Calculated properties

According to DFT-PBEsol, orthorhombic Pb₂SrF₆ (space group Immm) has a lowest ω_opt(Γ) (< 0 if imaginary) of 54.64 cm^-1, an average high-frequency dielectric constant of 3.025 and a long-wavelength index of refraction (isotropic average) of 1.739. At the DFT-PBEsol level, tetragonal AlTaY (space group P4/nmm) shows a lowest ω_opt(Γ) (< 0 if imaginary) of 105.8 cm^-1. At the DFT-PBEsol level, orthorhombic GaMgNO (space group Pca2₁) shows a lowest ω_opt(Γ) (< 0 if imaginary) of 132.7 cm^-1, an average high-frequency dielectric constant of 4.414 and a long-wavelength index of refraction (isotropic average) of 2.101. At the optB88-vdW level, tetragonal SnNI (space group P4/nmm) shows a lowest ω_opt(Γ) (< 0 if imaginary) of -59.08 cm^-1. According to DFT (r2SCAN), orthorhombic GaInAl₂NSb₃ (space group Amm2) has a lowest ω_opt(Γ) (< 0 if imaginary) of -232.3 cm^-1. At the hybrid DFT (HSE06) level, orthorhombic Al₂TaTi (space group Cmmm) shows a lowest ω_opt(Γ) (< 0 if imaginary) of 131.7 cm^-1. According to rVV10, HfPt2Se5Te (space group P3m1) has a lowest ω_opt(Γ) (< 0 if imaginary) of 21.19 cm^-1. According to PET-OMAD-S (machine-learned potential), HgZn2Te3 (space group P3m1) (+2.4% shear strain between [1-100] and [11-20]) has a lowest ω_opt(Γ) (< 0 if imaginary) of 22.54 cm^-1. At the DFT-PBEsol level, tetragonal AlLi₂H₅ (space group P4/mmm) shows a lowest ω_opt(Γ) (< 0 if imaginary) of -654.3 cm^-1, an average high-frequency dielectric constant of 3.715 and a long-wavelength index of refraction (isotropic average) of 1.927. According to PET-MAD-S 1.6 (machine-learned potential), tetragonal PtNb₂ (space group I4/mcm) (at 9 gigapascals) has a lowest ω_opt(Γ) (< 0 if imaginary) of 91.07 cm^-1. At the hybrid DFT (HSE06) level, CrB-type yttrium monosilicide (biaxially strained by +1.5% in the (100) plane) shows a lowest ω_opt(Γ) (< 0 if imaginary) of 152.9 cm^-1. According to PET-MAD-S 1.6 (machine-learned potential), tetragonal GaCu₂Ti (space group P4/mmm) has a lowest ω_opt(Γ) (< 0 if imaginary) of 125.0 cm^-1. At the DFT-PBEsol level, wadsleyite (magnesium orthosilicate) shows a lowest ω_opt(Γ) (< 0 if imaginary) of 181.8 cm^-1. At the MACE-MPA-0 (machine-learned potential) level, hexagonal VSe (vanadium monoselenide) (space group P6₃/mmc) (biaxially strained by -1.6% in the (0001) plane) (remark: not the ground state) shows a lowest ω_opt(Γ) (< 0 if imaginary) of 160.0 cm^-1. According to hybrid DFT (HSE06), hexagonal Ga₂PdAgTi₂ (space group P6̄m2) (at 12 gigapascals) has a lowest ω_opt(Γ) (< 0 if imaginary) of 82.63 cm^-1. According to DFT-PBEsol, KCdSbBrF5 (space group P1) has a lowest ω_opt(Γ) (< 0 if imaginary) of 46.36 cm^-1, an average high-frequency dielectric constant of 2.640 and a long-wavelength index of refraction (isotropic average) of 1.625. According to PBEsol+SOC, tetragonal Os₂TaMg (space group P4/mmm) has a lowest ω_opt(Γ) (< 0 if imaginary) of 119.4 cm^-1. According to HSE06+D3(BJ), triclinic H₂ScBr₅ (space group P1) has a lowest ω_opt(Γ) (< 0 if imaginary) of 51.57 cm^-1. According to rVV10, orthorhombic OsC₄O₄ (space group Ibam) has a lowest ω_opt(Γ) (< 0 if imaginary) of 37.92 cm^-1. At the hybrid DFT (HSE06) level, orthorhombic Pd₃Nb₂ (space group Immm) shows a lowest ω_opt(Γ) (< 0 if imaginary) of 87.66 cm^-1. At the DFT-PBEsol level, tetragonal Co₃Ni₂Pt (space group P4/mmm) shows a lowest ω_opt(Γ) (< 0 if imaginary) of 91.86 cm^-1. According to optB88-vdW, AlCl3 (space group R-3) (at 6 GPa) has a lowest ω_opt(Γ) (< 0 if imaginary) of 138.6 cm^-1. According to PET-OMat-S (machine-learned potential), tetragonal Ru₇PdSi₄ (space group I4̄2m) has a lowest ω_opt(Γ) (< 0 if imaginary) of 108.5 cm^-1. At the PET-OMAD-S+D3(BJ) (machine-learned potential) level, YAgTiS4 (space group Imma) shows a lowest ω_opt(Γ) (< 0 if imaginary) of 33.27 cm^-1.